Computed values

When CrS4SnTl [Pm, No. 6] is calculated with r2SCAN+rVV10, the cell volume V is 169.6 Å³, the number of atoms in the cell is 7 and the volume per atom is 24.23 Å³.
When As2HfY [R-3m, No. 166] is calculated with r²SCAN, the cell volume V (hexagonal axes) is 262.3 Å³ and the number of atoms in the cell is 12.
When face-centered cubic Ir is calculated with GGA-PBE, the cell volume V (4 atoms) is 57.85 Å³.
We ran r²SCAN on CuGaY2 [Fm-3m, No. 225] and found that its cell volume V is 351.8 Å³ and its number of atoms in the cell is 16.
We ran r²SCAN on RbSb [P212121, No. 19] and found that its cell volume V is 699.8 Å³ and its number of formula units Z is 8.
We ran r2SCAN+rVV10 on BaPdScTe3 [P21/m] and found that its cell volume V is 364.8 Å³ and its number of formula units Z is 2.
We ran r2SCAN+rVV10 on ILa [P63/mmc, No. 194] and found that its cell volume V is 131.2 Å³ and its number of atoms in the cell is 4.
When AgTa3 [Pm-3n, No. 223] is calculated with AM05, the cell volume V (8 atoms) is 138.5 Å³ and the volume per atom is 17.31 Å³.
We ran OFR2 on Ta2ZrSi2C5 [P3m1] and found that its cell volume V is 130.3 Å³, its number of formula units Z is 1 and its volume per atom is 13.03 Å³.
When BGaP2Si4 [I-4, No. 82] is calculated with PET-MAD-S 1.6 (machine-learned potential), the cell volume V (Z = 2) is 278.5 Å³.
We ran r2SCAN+D4 on S3Sb2 [R-3m, No. 166] and found that its cell volume V (hexagonal axes, 15 atoms) is 367.7 Å³.
We ran GGA-PBEsol on Ge6PbSi [I-4, No. 82] and found that its cell volume V (Z = 2) is 389.6 Å³.
We ran rev-vdW-DF2 on ZrSnSSe3 [Pm] and found that its cell volume V (12 atoms) is 303.5 Å³.
When As3GaPSb3 [R3m, No. 160] is calculated with GGA-PBEsol, the cell volume V (hexagonal axes, Z = 3) is 727.0 Å³.
When NiPdSi2 [P4mm, No. 99] is calculated with r2SCAN+rVV10, the cell volume V (4 atoms) is 50.84 Å³.
We ran PBE+D3(BJ) on AsIn2Sb [P3m1, No. 156] and found that its cell volume V is 127.0 Å³ and its number of formula units Z is 1.
When GePdV [Pnma, No. 62] is calculated with GGA-PBEsol, the cell volume V (Z = 4) is 173.8 Å³.
We ran AM05 on Al3Co2Rh [P4/mmm, No. 123] and found that its cell volume V (6 atoms) is 71.31 Å³.
When Ga3Ge4Ni3 [Im-3m, No. 229] is calculated with r²SCAN, the cell volume V is 594.8 Å³ and the number of atoms in the cell is 40.
We ran GGA-PBEsol on C54 Si2Ti and found that its cell volume V is 330.9 Å³ and its number of atoms in the cell is 24.
When Co2AgCu [P4mm] is calculated with GGA-PBE, the cell volume V is 51.93 Å³, the number of formula units Z is 1 and the volume per atom is 12.98 Å³.
We ran r²SCAN on NTi3V [Pm-3m, No. 221] and found that its cell volume V is 69.60 Å³ and its number of atoms in the cell is 5.
We ran GGA-PBEsol on MnNi5Pt4 [P4/m, No. 83] and found that its cell volume V (Z = 1) is 125.7 Å³.
When Mn4P2Sc [P42/mnm, No. 136] is calculated with r²SCAN, the cell volume V (Z = 2) is 167.7 Å³ and the volume per atom is 11.98 Å³.